Calculated properties

Crystal & Symmetry & Case & Functional & Remark & Total magnetic moment per atom [μ_B/atom] \\
\hline
Ba$_{2}$MgGa & Cmcm, orthorhombic & - & r2SCAN meta-GGA & - & 0.1 \\
Ca$_{2}$SiO$_{4}$ & P-3m1, trigonal & - & r2SCAN meta-GGA & - & 0.0 \\
FeAl8Mo7O24 & Pm & - & r²SCAN+U & the magnetic order is undecided & 0.2 \\
Cu$_{3}$Se$_{2}$ & R32, rhombohedral & - & r2SCAN meta-GGA & - & 0.1 \\
Cu$_{7}$Ni$_{4}$Ti$_{2}$VO$_{14}$ & C2/m, monoclinic & - & r2SCAN meta-GGA & the magnetic order is undecided & 0.3 \\
AlSiS & R-3m, rhombohedral & - & r2SCAN meta-GGA & - & 0.0 \\
U$_{2}$Pt$_{2}$Sn & P4/mbm, tetragonal & - & HSE06 hybrid DFT & - & 0.9 \\
rutile-type CoF$_{2}$ & - & - & vdW-DF-cx & in its own antiferromagnetic order & 0.0 \\
PuOBr & P4/nmm, tetragonal & - & HSE06 hybrid DFT & - & 1.7 \\
Nb$_{5}$Co$_{4}$Ge & C2/m, monoclinic & - & r2SCAN meta-GGA & the magnetic order is undecided & 0.9 \\
LiGaTiSiO$_{6}$ & Cm, monoclinic & - & DFT (PBEsol) & - & 0.0 \\
Zr$_{5}$TaFe$_{4}$ & P4/mmm, tetragonal & - & r2SCAN meta-GGA & - & 0.0 \\
Pt$_{4}$CoNi & P4/mmm, tetragonal & 1/1 superlattice & DFT (PBEsol) & - & 0.7 \\
intermetallic AmAu₄ & I4/mmm & - & r2SCAN meta-GGA & - & 0.0 \\
CrAsS$_{4}$ & - & freestanding sheet & r2SCAN meta-GGA & - & 0.4 \\
EuCuIn4 & Cmcm & - & r2SCAN meta-GGA & - & 0.0 \\